Simulation summary

crystal; symmetry; method; result
AgC3O5N5; P21/c; r2SCAN; E(VB) − E(VB−1) 0.00 eV
CuC2O4·3H2O; Pcca; r²SCAN+rVV10; "E above hull 60 meV atom⁻¹; atomization energy per atom 4.40 eV/atom; D_calc 2.21 g cm⁻³"
CoGa2F9; C2/m; r²SCAN+U shifted to the HSE06 gap; "zero-frequency electronic refractive index 1.47; optical permittivity ε_opt 2.16; 589 nm refractive index 1.49; long-wavelength birefringence 0.054; birefringence at a wavelength of 589 nm 0.062; Abbe's number 36"
PdGeTe; F-43m; r²SCAN-L; formation energy from the elements -0.2 eV/atom